| crystal | space group | system | theory | remark | result |
|---|---|---|---|---|---|
| SnHg2S | P21/m | - | r2SCAN+rVV10 | - | wavelength (dip in reflectance) 520 nm; reflectance (dip in reflectance) 49 % |
| AlCo3Ti2 | Cmmm | - | PET-OMat-S (machine-learned potential) | - | bulk modulus 163 GPa |
| Y2NiCu | Amm2 | - | r2SCAN | - | density of states within about 0.2 eV of the Fermi level 0.647 states/eV per atom; mean Fermi velocity 4.196 10⁵ m/s; Drude plasma energy (mean over directions) 3.950 eV; resistivity times mean free path, ρλ (mean over directions) 15.45 10⁻¹⁶ Ω m² |
| ZnTa4S8 | F-43m | - | r2SCAN shifted to the HSE06 gap | - | direct absorption at 589 nm 16 per μm; efficiency of an ideal solar cell 0.5 μm thick by direct absorption 17.8 % |
| Rb6OSe2 | P-3m1 | - | r2SCAN+rVV10 | - | electron density of states mass 0.33 m_e; effective density of conduction states at 300 K 4.7e+18 per cm³; distance to the next conduction band 1.91 eV; hole mass 24 m_e; hole density of states mass 25 m_e; effective density of valence states at 300 K 3.1e+21 per cm³ |
| Al4AuPt3Y2 | P-4m2 | - | r2SCAN | - | bulk modulus 131 GPa |
| C12H12N6O4 | P-1 | - | r2SCAN+rVV10 | - | electron mass (at 8° from a) 1.1 m_e; electron mass (at 9° from the normal to the ac plane) 1.9 m_e |
| BiAgPd5 | P4/mmm | - | r2SCAN | - | unscreened plasma energy of free electrons 5.35 eV; least unscreened plasma energy over polarisations 5.02 eV; plasmonic quality −ε1/ε2 at 633 nm 0.44; sunlight absorbed by an opaque piece 34 %; daylight through a 10 nm film 25 %; width of hyperbolic range 0.00 eV |
| Ga6Ni5Co | Immm | - | r2SCAN | - | field gradient Vzz (Co) 0.50 ×10²¹ V/m²; field gradient's asymmetry (Co) 0.37; quadrupole coupling size (Co) 5.08 MHz; highest NQR line (Co) 1.07 MHz |
| Pd7SnBi2P2 | I4/mmm | - | r2SCAN | metallic, and in good metals electrons carry most of the heat | bulk over shear modulus 3.22; longitudinal sound speed 4.13 km/s; transverse sound speed 1.93 km/s; mean sound speed 2.18 km/s; Debye temperature 242 K; minimum lattice thermal conductivity 0.62 W/(m K) |
| SrCuAs (0001) [P63/mmc]/Bi2Te2Se (0001) [R-3m] interface | - | - | r2SCAN+rVV10 | - | work of separation 0.80 J/m²; shortest distance across 3.39 Å |
| La2MgZnSe5 | Cmc21 | - | r2SCAN | without LO-TO splitting | highest zone-center phonon frequency 261 cm⁻¹ |
| Ge (001) covered by ZrGe2 | - | - | r2SCAN with HSE06 band edges | - | electron barrier 0.49 eV; hole barrier 0.17 eV |
| alpha-quartz silica | P3221 | Ge_Si–Sn_Si complex | HSE06 | - | binding energy (positive if they attract) (Ge_Si(0) + Sn_Si(0) → Ge_Si–Sn_Si(0)) -0.02 eV; binding energy (positive if they attract) (Ge_Si(0) + Sn_Si(-1) → Ge_Si–Sn_Si(-1)) 0.12 eV |
| KLu(SeO4)2 | R-3 | - | r2SCAN | - | electrons per atom (filled shells, Se 4p) 1.4; band centre from the valence band top (filled shells, Se 4p) -5.17 eV; electrons per atom (filled shells, O 2p) 4.9; band centre from the valence band top (filled shells, O 2p) -1.97 eV |
| Si2As2O7 | P-1 | - | HSE06 | - | calculated least direct gap 6.02 eV; calculated band gap with spin-orbit coupling 6.02 eV |